Compound & Symmetry & System & Theory & Result \\
\hline
Co7Pd & Fm-3m & double counting: fixed, bands: r2scan, kelvin: 600 & r2SCAN+DMFT at 600 K with a fixed double counting, paramagnetic & paramagnet's gap by DMFT 0.0 eV; paramagnet's largest lasting local moment along one axis by DMFT 0.73 μB; largest instantaneous local moment along one axis by DMFT 1.60 μB \\
RuMn$_{2}$Nb$_{3}$ & P4/mmm, #123 & - & DFT (r2SCAN) & formation energy -0.08 eV per atom \\
ZnBr2 & I41/acd & - & r2SCAN+rVV10 & bulk over shear modulus 1.61; longitudinal sound speed 2.41 km/s; transverse sound speed 1.40 km/s; mean sound speed 1.56 km/s; Debye temperature 152 K; minimum lattice thermal conductivity 0.31 W/(m K) \\
Sb(0001) in contact with Mo$_{2}$N(001) (anti-anatase structure) & - & - & r2SCAN+rVV10 & work of separation 1.41 J/m²; contact angle 0 degrees; spacing 2.35 Å \\
MoMgF$_{6}$ & C2/m, #12 & nanosheet, 2 layers & HSE06+D3 & calculated band gap 2.27 eV \\
Ba3Se2S & C2/c & at 600 K & r2SCAN+rVV10 & cubic forces at classical thermal displacements percent of harmonic 26; four phonon percent of heat carrying phonons scattering 15 \\
Ag$_{4}$Sc$_{5}$Y & P4/mmm, #123 & - & DFT (r2SCAN) & states at the Fermi level per eV per atom of its element (Y 4d) 0.97; states at the Fermi level per eV per atom of its element (Sc 3d) 0.89; states at the Fermi level per eV per atom of its element (Ag 4d) 0.061 \\
Ta$_{2}$S & Pbcm, #57 & - & DFT (r2SCAN) & mean interband ε2 from 800 to 2500 nm 30 \\